DFT results

Ga2Te5 (space group P21/c) / r²SCAN+rVV10 / a-axis lattice thermal conductivity at 300 K (r2SCAN, phonon BTE): 2.85 W/m·K / lattice thermal conductivity along the b axis at 300 K (BTE, r2SCAN): 2.28 W/m·K / c-axis lattice thermal conductivity at 300 K from the Boltzmann transport equation with r2SCAN: 1.20 W/m·K / thermal-conductivity-weighted median phonon mean free path at 300 K from r2SCAN BTE calculations: 35.1 nm / isotope-pure κph at T = 300 K, averaged over directions (BTE, r2SCAN): 2.08 W/m·K / four-phonon contribution to the total scattering rate of heat-carrying phonons at 300 K (BTE, r2SCAN): 9.5 %
CoNiAu2Cu2In2 (space group P-4m2), 1 + 1 superlattice / hybrid DFT (HSE06) (remark: not the ground state) / net magnetic moment μ: 0.25 μB/atom
monoclinic Cr2V2C3 (space group C2/m, monoclinic) / PBEsol+DMFT at 600 K with a fixed double counting / magnetic-ion share of the DMFT DOS at the gap edge where that share is smaller (0 if gapless or if a wide band sets the gap): 0.00 %
lonsdaleite Si, +1% uniaxial strain along [0001] / GFN1-xTB (tight binding) / energy relative to the unstrained structure: 1.041 meV per atom / uniaxial stress (+ tensile, − compressive): 1.513 GPa